Computed values

Ce2Co3Ga5 (Ibam) by r²SCAN (remark: the magnetic order is undecided) -> magnetic moment 1.07 μB/formula unit
In2MoO8Sb (Cmmm) by LDA (remark: not the ground state) -> magnetic moment 0.88 μB/formula unit
AuCu2Ti (P4/mmm) by rVV10 (remark: another spin order may be lower) -> magnetic moment 0.51 μB/formula unit
FeGa2 (P4/mmm) by r²SCAN -> magnetic moment 0.00 μB/formula unit
BiO8Sb2Y (P2/c) by r²SCAN -> magnetic moment 0.00 μB/formula unit
Ba2FeO6W (Fm-3m) by LDA -> magnetic moment 4.0 μB/formula unit
FeNi2Pt (Pmm2) by PW91 (remark: another spin order may be lower) -> magnetic moment 4.71 μB/formula unit
Eu2HoTaO6 (P21/c) by r²SCAN (remark: 4f moments left out) -> magnetic moment 0.00 μB/formula unit
Ac2FeMnO6 (Cmmm) by r2SCAN+U -> magnetic moment 0.00 μB/formula unit
Ru2Sc8Zn (Imm2) by r²SCAN -> magnetic moment 0.00 μB/formula unit
Co3Fe5 (Im-3m) by r²SCAN -> magnetic moment 19.03 μB/formula unit
Li2ZnV2O7 (P-421m) by PBE+U -> magnetic moment 0.00 μB/formula unit
BrLa4Ni14 (Cmmm) by r²SCAN (remark: the magnetic order is undecided) -> magnetic moment 3.48 μB/formula unit
NaNbS2 (P63/mmc) by r2SCAN+rVV10 -> magnetic moment 0.00 μB/formula unit
Al4MnNi2 (R-3m) by GGA-PBEsol (remark: other calculations of this phase find no net moment) -> magnetic moment 1.79 μB/formula unit
FeNiPdPt (I-4m2) by SOGGA -> magnetic moment 4.27 μB/formula unit
FeCo2Ge (Fm-3m) by GGA-PBEsol -> magnetic moment 5.32 μB/formula unit
Zr2O3S (Pca21) by r²SCAN -> magnetic moment 0.00 μB/formula unit
AgTiS2 (R-3m) by r2SCAN+rVV10 -> magnetic moment 0.00 μB/formula unit
CdTe3Tl4 (I4/mcm) by r2SCAN+rVV10 -> magnetic moment 0.00 μB/formula unit
CsF3 (Pa-3) by r²SCAN -> magnetic moment 0.00 μB/formula unit
Al4GeMn4Si3 (I4mm) by GGA-PBEsol (remark: another spin order may be lower) -> magnetic moment 6.30 μB/formula unit
NaLa4Pd15 (R-3m) by r²SCAN -> magnetic moment 0.00 μB/formula unit
CoO6PbRu (P-31c) by HSE (remark: another spin order may be lower) -> magnetic moment 1.28 μB/formula unit
MnFeCo16 (C2/m) by GGA-PBEsol (remark: another spin order may be lower) -> magnetic moment 31.03 μB/formula unit
Al4CoNiPt2 (I4mm) by optB88-vdW (remark: another spin order may be lower) -> magnetic moment 0.53 μB/formula unit
Zr5Si4 (Pnma) by r²SCAN -> magnetic moment 0.00 μB/formula unit
B6Be4O12S (I-43m) by r²SCAN -> magnetic moment 0.00 μB/formula unit
Al3As5MgSi (C2221) by r²SCAN -> magnetic moment 0.00 μB/formula unit
FeMnPtAu5 (Pmm2) by r2SCAN+rVV10 (remark: another spin order may be lower) -> magnetic moment 7.78 μB/formula unit
F6FeHf (R-3m) by LDA+U (remark: another spin order may be lower) -> magnetic moment 4.0 μB/formula unit
K3N3O (P4/mbm) by r2SCAN+rVV10 -> magnetic moment 0.00 μB/formula unit